Calculations on KNpN₂ (C2/m) (calculated at 300 K) with DFT (r2SCAN) yield a lattice thermal conductivity κL of 8.9 W/mK, a κ_lat without phonon-isotope scattering of 8.9 W/mK, a phonon thermal conductivity for a grain size of 100 nm of 6.3 W/mK, a lattice contribution to the thermal diffusivity of 4.4 mm²/s, a ρc_v of 2.00 MJ/(m³ K) and a heat-capacity-weighted phonon–phonon linewidth in per cent of frequency of 1.8. With DFT (r2SCAN), we obtain for LaSeF (P63/mmc) (at 600 K) a phonon thermal conductivity along the a axis of 2.4 W/mK, a κL along b of 2.4 W/mK and a LTC along the c-axis of 2.2 W/mK. Calculations on NaSrFeF₆ (P2₁2₁2₁) (calculated at 300 K) with r2SCAN+U yield a phonon thermal conductivity along the a axis of 0.89 W/mK, a κL along b of 0.78 W/mK and a LTC along the c-axis of 0.85 W/mK. With DFT (r2SCAN), we obtain for ilmenite NaBiO₃ (R3̄) (calculated at 300 K) a phonon thermal conductivity along the a axis of 6.5 W/mK, a κL along b of 6.5 W/mK and a LTC along the c-axis of 2.4 W/mK.